{"formula": "MnW4Nb5", "sg": "#123", "xc": "r²SCAN", "N(EF) with SOC [per eV per atom]": 0.61, "cohesive energy per atom with spin-orbit coupling (SOC) [eV atom⁻¹]": 6.53}
{"formula": "TiPd2O6", "sg": "#136", "xc": "r²SCANh", "calculated band gap [eV]": 1.20}
{"formula": "Ag2CdS2", "sg": "P21/c", "xc": "HSE", "calculated smallest valence-to-conduction band gap at the same k-point [eV]": 1.185}
{"formula": "Au3Mg5", "sg": "#193", "xc": "r²SCAN", "unscreened plasma frequency [eV]": 5.26, "root-mean-square Fermi velocity [×10⁵ m/s]": 7.79, "λ × ρ0 [×10⁻¹⁶ Ω m²]": 15.3, "ωp,min [eV]": 4.88, "plasma frequency along the direction where it is highest [eV]": 5.94, "product of resistivity and electron mean free path along the most favourable axis [×10⁻¹⁶ Ω m²]": 12.4}
{"formula": "Ca2PtGa3", "sg": "P63/mmc", "xc": "r²SCAN", "N(EF) with SOC [per eV per atom]": 0.32}
{"formula": "Fe3MnCa4O10", "sg": "#14", "xc": "r²SCAN+U and HSE06", "ion-clamped dielectric constant": 4.34, "ionic dielectric constant": 11.3, "refractive index": 2.08, "optical anisotropy Δn": 0.063, "electronic zero-frequency reflectivity R(0)": 0.123, "clamped-ion polarisability [Å³ per formula unit]": 28.0}
{"formula": "La3Ni7B2", "sg": "R-3m", "xc": "r²SCAN", "maximum ρλ over the transport axes [×10⁻¹⁶ Ω m²]": 16.6}
{"formula": "GeS2", "sg": "#122", "case": "biaxially strained by +3% in the (001) plane, cell otherwise fixed", "xc": "HSE", "lowest zone-center optical phonon frequency (negative if imaginary) [cm^-1]": 91.60}
{"formula": "PdCuBi2O6", "sg": "#14", "xc": "HSE", "calculated band gap [eV]": 1.79}
{"formula": "In10Ge38Se52 glass", "xc": "r²SCAN+rVV10", "remark": "a learned potential made the glass; this method failed its lab check; its conductivities tend to be low", "κAF at 100 K [W m-1 K-1]": 0.184, "κAF at 150 K [W m-1 K-1]": 0.198, "κAF at 200 K [W m-1 K-1]": 0.204, "κAF at 250 K [W m-1 K-1]": 0.207, "κAF at 400 K [W m-1 K-1]": 0.210, "κAF at 500 K [W m-1 K-1]": 0.211}
{"formula": "Ga5Cu3La2", "sg": "#72", "xc": "r²SCAN", "Vzz at the La nucleus [×10²¹ V/m²]": 5.92, "EFG asymmetry parameter η at the La site": 0.08, "unsigned quadrupole coupling constant (QCC) of La [MHz]": 29.5, "maximum lanthanum nuclear quadrupole resonance (NQR) frequency [MHz]": 6.32}
{"formula": "PtZr6Sb2", "sg": "#157", "case": "Bi substituting for Sb, 1-in-12 replacement", "xc": "SCAN+rVV10", "remark": "doubtful: it includes the strain energy of another functional's geometry", "energy of substitution [eV]": 0.76}
{"formula": "ZnRhNiGe", "sg": "#119", "xc": "r²SCAN", "λ at the reflectance dip [nm]": 560, "reflectance at the dip [%]": 48}
{"formula": "NiPtMo2", "sg": "#47", "xc": "BEEF-vdW", "cell volume per atom [Å³/atom]": 14.5}
{"formula": "amorphous Al65La35 oxide", "xc": "r²SCAN+rVV10", "remark": "a learned potential made the glass", "density [g/cc]": 4.607, "elastic modulus [GPa]": 110.510, "mean cation coordination number": 5.404, "mean bond length [Å]": 2.143, "formation energy per atom [eV atom⁻¹]": -3.444}
{"formula": "Ba2Zn2In", "sg": "Immm", "xc": "r²SCAN", "mean Bader basin volume V_Bader of Ba [Å3]": 32.2, "mean Bader basin volume V_Bader of Zn [Å3]": 28.3, "mean Bader basin volume V_Bader of In [Å3]": 37.4}